Cd1 Cl6 Rb2 Sn1 (R-3), calcium substituting for rubidium (CaRb), 1 out of 8 | DFT-r2SCAN | ΔV_atom/V_atom 0.366 %